{"compound": "Lu2C3N6", "space_group": "C2/m", "method": "GGA-PBEsol", "unit-cell volume [Å³]": 260.1, "number of formula units Z": 2}
{"compound": "Ba2HgIn", "space_group": "Immm", "method": "MACE-MPA-0 (machine-learned potential)", "unit-cell volume (8 atoms) [Å³]": 304.4}
{"compound": "hcp Ag", "space_group": "P6_3/mmc", "method": "GGA-PBE", "cell volume (2 atoms) [Å³]": 36.26}
{"compound": "SnPbSb2", "space_group": "R3m", "method": "PBE+D3(BJ)", "cell volume (hexagonal axes, 12 atoms) [Å³]": 480.6}
{"compound": "Pt4TaSe8Te2", "space_group": "P3m1", "method": "r2SCAN+D3(BJ)", "cell volume (15 atoms) [Å³]": 337.7}
{"compound": "monoclinic vaterite (CaCO3)", "space_group": "C2/c", "method": "r²SCAN", "cell volume [Å³]": 750.6, "number of atoms in the cell": 60}
{"compound": "Mn2CsSbBr2", "space_group": "P222", "method": "r²SCAN", "unit cell volume [Å³]": 2426, "number of formula units Z": 12}
{"compound": "CdAu", "space_group": "P6_3/mmc", "method": "GGA-PBEsol", "cell volume (Z = 2) [Å³]": 86.23}
{"compound": "SnTiO4", "space_group": "Cmmm", "method": "PET-OMat-S+D3(BJ) (machine-learned potential)", "unit cell volume (12 atoms) [Å³]": 137.6}
{"compound": "Cd5Mg2Te7", "space_group": "R3m", "method": "r²SCAN", "unit cell volume (hexagonal axes, Z = 3) [Å³]": 1463}
{"compound": "In4AuLiBa2", "space_group": "Amm2", "method": "HSE", "volume of the conventional unit cell [Å³]": 469.4, "number of formula units Z": 2}
{"compound": "AgLiB2Te4", "space_group": "I-4", "method": "vdW-DF3-opt1", "cell volume (16 atoms) [Å³]": 373.2}
{"compound": "Mg2Si", "space_group": "Fm-3m", "method": "SevenNet-0+D3(BJ) (machine-learned potential)", "conventional cell volume (12 atoms) [Å³]": 247.4}
{"compound": "Tc2MgB2", "space_group": "P4/mbm", "method": "r²SCAN", "volume of the unit cell [Å³]": 105.9, "number of atoms in the cell": 10}
{"compound": "ZnCr2N", "space_group": "P6_3/mmc", "method": "r²SCAN", "cell volume [Å³]": 84.71, "number of formula units Z": 2}
{"compound": "AgFe2Sc6", "space_group": "Immm", "method": "r²SCAN", "unit cell volume [Å³]": 735.1, "number of atoms in the cell": 36}
{"compound": "Hf2CSe", "space_group": "R-3m", "method": "PET-MAD-S 1.6 (machine-learned potential)", "unit cell volume (hexagonal axes) [Å³]": 191.6, "number of atoms in the cell": 12}
{"compound": "Ni6TaSi4", "space_group": "P-6m2", "method": "HSE", "conventional cell volume (11 atoms) [Å³]": 128.1}
{"compound": "Pd3Au2Y3", "space_group": "P-62m", "method": "r²SCAN", "conventional cell volume (8 atoms) [Å³]": 168.4, "volume per atom [Å³]": 21.05}
{"compound": "IrHf3Zr2", "space_group": "R-3m", "method": "MS-PBEl", "unit cell volume (hexagonal axes, 18 atoms) [Å³]": 377.0}
{"compound": "TiAg2Cs2Te4", "space_group": "P4_2/mcm", "method": "LDA", "unit-cell volume (Z = 2) [Å³]": 599.9}
{"compound": "GaAl3Fe8Cr4", "space_group": "P-43m", "method": "MACE-MPA-0 (machine-learned potential)", "conventional cell volume [Å³]": 198.2, "number of atoms in the cell": 16, "volume per atom [Å³]": 12.39}
{"compound": "TiTa5", "space_group": "P21/m", "method": "r2SCAN+D3(BJ)", "cell volume [Å³]": 211.2, "number of formula units Z": 2}
{"compound": "SnZr2N", "space_group": "R3m", "method": "GGA-PBEsol", "unit cell volume (hexagonal axes, Z = 3) [Å³]": 202.3, "volume per atom [Å³]": 16.86}